compound & space group & case & method & remark & result & experimental value \\
\hline
C6H14N4O4Te2 & #2 & under an applied pressure of 1 GPa & r²SCAN+D3(BJ) & - & unit-cell parameter a 5.796 angstrom; b-axis lattice constant 7.512 angstrom; length of lattice vector c 8.459 angstrom; ρ_calc 2.413 g/cm3; average nearest-neighbor distance 1.173 angstrom; minimum first-shell distance around O 1.212 angstrom & - \\
La2HfO5 & #62 & - & r2SCAN & - & 5d orbital population per La atom (occupied states) 1.1; centroid of the occupied La 5d PDOS (E_VBM = 0) -1.89 eV; 4f orbital population per La atom (occupied states) 0.2; centroid of the occupied La 4f PDOS (E_VBM = 0) -0.87 eV; 5d orbital population per Hf atom (occupied states) 1.8; centroid of the occupied Hf 5d PDOS (E_VBM = 0) -2.55 eV & - \\
C9H9N5O3 & #9 & - & r²SCAN+rVV10 & - & energy above the convex hull 399 meV per atom; energy of cohesion 4.80 eV atom⁻¹; ρ_calc 1.55 g/cm3 & - \\
Mg6SnO8 & Fm-3m & +1.5% biaxial strain in the (001) plane, other dimensions held & r2SCAN & doubtful & harmonic mean of the directional hole effective masses 1.608 m0 & - \\
Pt5Ag & #123 & -0.8% equibiaxial strain in (100) & EAM (force field) & - & strain-induced change in total energy 1.714 meV per atom; half-trace of the in-plane stress tensor (compression negative) -2.287 GPa & - \\
Ca4AsNTe & Cmcm & - & r²SCAN+rVV10 shifted to the HSE06 gap & - & calculated E_onset − E_g 0.36 eV; photon energy at which the direct absorption coefficient reaches 10 μm⁻¹ 2.76 eV; direct absorption coefficient at 589 nm 1.9 per μm; photovoltaic efficiency limit of a 0.5 μm film from direct optical transitions 18.4 % & - \\
L12 NbRu3 & #221 & +1% [001] uniaxial strain & HSE06 & - & mean density of states in a window of roughly ±0.2 eV centred on E_F 0.888 states/eV per atom; mean carrier speed at the Fermi energy 6.026 10⁵ m/s; strain-induced change in total energy 1.208 meV per atom; σ (uniaxial, tension positive) 2.593 GPa & - \\
MgP2 & #33 & - & r2SCAN & - & mean Bader effective charge Q_B of Mg 1.61 e; mean Bader effective charge Q_B of P -0.80 e & - \\
3R-MoTe2 & #160 & vacant Mo site, at the allowed chemical potentials that minimize its formation energy & r²SCAN+rVV10 with HSE06 band edges & further charges may be stable & defect formation energy at the valence band maximum (q = +1) 2.59 eV; defect formation energy at the valence band maximum (q = 0) 2.89 eV; defect formation energy at the valence band maximum (q = -1) 3.46 eV; defect formation energy at the valence band maximum (q = -2) 4.25 eV; defect formation energy at the valence band maximum (q = -3) 5.43 eV; defect formation energy at the valence band maximum (q = -4) 6.82 eV & - \\
ordered LaAgGe0.5Si0.5 & #156 & - & r2SCAN & - & ε_2 at 0.5 eV excluding the intraband (Drude) term 3.3; ε_2 at 0.75 eV excluding the intraband (Drude) term 4.7; ε_2 at 1 eV excluding the intraband (Drude) term 16; ε_2 at 1.25 eV excluding the intraband (Drude) term 36; ε_2 at 1.5 eV excluding the intraband (Drude) term 35; ε_2 at 2 eV excluding the intraband (Drude) term 17 & - \\
CaY2Pd3 & #123 & - & r2SCAN & - & volume 21.6 A^3/atom & - \\
Ta4Nb3Mo4 & #12 & - & r2SCAN & - & density of states at the Fermi energy including spin-orbit interaction 0.84 per eV per atom & - \\
CuCdAs & #186 & - & r2SCAN & - & volume 20.8 A^3/atom & - \\
Ba2LaIr3O12 & #166 & - & r2SCAN & - & enthalpy of formation -1.76 eV atom⁻¹ & - \\
cubic ZrP2O7 & #205 & - & r2SCAN & - & energy above the convex hull 18 meV per atom; energy of cohesion 6.08 eV atom⁻¹; ρ_calc 2.90 g/cm3 & density = 3.135 g/cm³ (cubic) \\
C14H12F2O8Zn & #15 & - & r²SCAN+rVV10 & - & mean Bader basin volume V_Bader of Zn 10.7 Å^3; mean Bader basin volume V_Bader of H 3.7 Å^3; mean Bader basin volume V_Bader of C 9.1 Å^3; mean Bader basin volume V_Bader of O 16.1 Å^3; mean Bader basin volume V_Bader of F 16.0 Å^3 & - \\
Sn2S3 & - & P substituting for S (2-fold site) in a sheet, 1 in 18 & PBEsol & doubtful & work function 5.09 eV & - \\
Sb4Te2S & #166 & neutral Sb on the Te site, 28-atom simulation cell, with respect to the elemental phases & vdW-DF2 & doubtful: it includes the strain energy of another functional's geometry & ΔE_f 0.19 eV & - \\
PtMoS4 & #12 & - & rev-vdW-DF2 & - & calculated band gap 0.00 eV & - \\
MnVTe4 & P2/m & - & r²SCAN+rVV10 & - & calculated electronic band gap of a single layer 0.00 eV & - \\
Ca4Ti3O10 & #139 & under an applied pressure of 20 GPa & MACE-MPA-0 (machine-learned potential) & - & volume 11.0 A^3/atom & - \\
CeInTe2 & #166 & - & r²SCAN+rVV10 & - & effective mass of electrons 13.00 m0 & - \\
LiZn2AlO4 & #121 & substitutional Pb impurity at the Al site, substituted fraction x = 1/5 & r2SCAN & - & substitutional energy 6.89 eV & - \\
TiGaSi & #63 & +1.6% [010] uniaxial strain & PBEsol & - & volume 14.8 A^3/atom & - \\
hexagonal YAlO3 & P63/mmc & - & r2SCAN & without LO-TO splitting & top zone-centre optical mode 873 cm-1 & - \\
Sr4Cu6F19 & #197 & - & r2SCAN & - & μ_Cu 0.66 μB & - \\
TiAu2 & I4/mmm & - & r2SCAN & - & Δa/a_0 in percent at a ΔV/V_0 of 1% 0.36; linear strain along c (%) per 1% increase in volume 0.28 & - \\
rhombohedral CaCN2(01-12)/rhombohedral Bi2Se3(0001) heterointerface & - & - & r²SCAN+rVV10 with HSE06 band edges & - & valence-band edge of CaCN2 above that of Bi2Se3 0.234 eV; conduction-band edge of CaCN2 above that of Bi2Se3 4.87 eV & - \\
BaScSe2F & #123 & electrons as charge carriers & HSE06 + spin-orbit coupling & - & highest power factor normalised by the relaxation time at 300 K 4.3 ×10¹⁰ W/(m K² s); highest power factor normalised by the relaxation time at 600 K 12 ×10¹⁰ W/(m K² s); highest power factor normalised by the relaxation time at 900 K 22 ×10¹⁰ W/(m K² s) & - \\
ScRuSbO6 & P42nm & 121Sb Mössbauer spectrum & r2SCAN & - & antimony isomer shift referenced to InSb 7.08 mm/s; Sb Mössbauer quadrupole coupling constant e²qQ -2.86 mm/s; V_zz at the Sb nucleus 6.53 ×10²¹ V/m²; Sb-site field-gradient asymmetry parameter 0.19 & - \\
CuIn4AlSe8 & P-42m & - & HSE06 & - & calculated band gap 1.31 eV & - \\
SrMgSbCl & #166 & - & r²SCAN+rVV10, without spin-orbit coupling, at 300 K & - & electron density-of-states effective mass 1.01 m0; hole DOS mass 2.66 m0 & - \\